Calculated properties

PET-OMAD-S (machine-learned potential) gives SrRhSb (P63/mmc) a unit cell volume of 155.5 Å³ and a number of atoms in the cell of 6.
GFN1-xTB (tight binding) gives Ge4Si3C (R3m) a unit cell volume (hexagonal axes) of 495.1 Å³ and a number of atoms in the cell of 24.
PET-OMAD-S (machine-learned potential) gives AlB2-type molybdenum diboride a volume of the unit cell of 25.89 Å³, a number of formula units Z of 1 and a volume per atom of 8.631 Å³.
r²SCAN gives the Mg-Ag-In compound MgAg₂In (Fm3̄m) a volume of the unit cell of 299.3 Å³, a number of formula units Z of 4 and a volume per atom of 18.71 Å³.
WC gives Cs₅Sr₂As₃ (cesium strontium arsenide) (I4/mmm) a unit cell volume of 785.0 Å³ and a number of formula units Z of 2.
PET-OMat-S (machine-learned potential) gives TiPtNi2 (P4/mmm) a volume of the unit cell of 51.83 Å³ and a number of formula units Z of 1.
LC-ωPBE gives SrCaSSe (R3m) a conventional cell volume (hexagonal axes) of 318.3 Å³, a number of formula units Z of 3 and a volume per atom of 26.52 Å³.
SevenNet-0 (machine-learned potential) predicts that Hf₂O (hafnium oxide) (Pnnm) has a unit-cell volume of 93.52 Å³ and a number of atoms in the cell of 6.